Computed values

We ran HSE06 on orthorhombic ZnSnP14 (Pnma) (-3% uniaxial strain parallel to [010]) and found that its longest distance from Zn to its first shell of neighbours is 2.488 Å and its mean transverse strain is 0.717 %.